Calculated properties

Task: estimate the DFT-r2SCAN result for CuAgAu (space group C2/m).
Answer: energy above hull 30 meV/atom, cohesive energy 3.42 eV/atom, states at Fermi level 0.25 per eV per atom, unenhanced Sommerfeld coefficient 1.77 mJ/(mol K²), density 13.21 g/cm³ and formation energy with spin-orbit coupling -0.034 eV/atom

Task: estimate the DFT-r2SCAN result for Cu2ZrTe2S (space group C2/m).
Answer: energy above hull 40 meV/atom, cohesive energy 4.23 eV/atom, states at Fermi level 0.03 per eV per atom, unenhanced Sommerfeld coefficient 0.48 mJ/(mol K²), density 5.80 g/cm³ and formation energy with spin-orbit coupling -0.727 eV/atom